## high-temperature Ru<sub>2</sub>Ge<sub>3</sub>, geometry optimized with r2SCAN
HSE06 results
computed min. direct gap: 0.78 eV
observed: band gap = 0.34 eV (tetragonal high-temperature phase, high-temperature phase, gap derived from resistivity, resistivity vs temperature)

## tetragonal Pt<sub>9</sub>CrSc<sub>2</sub> in P4/mmm, point defect Ta<sub>Sc</sub>, 1 of 4 replaced
r²SCAN+rVV10 results
remark: doubtful: it includes the strain energy of another functional's geometry
energy of substitution: 0.98 eV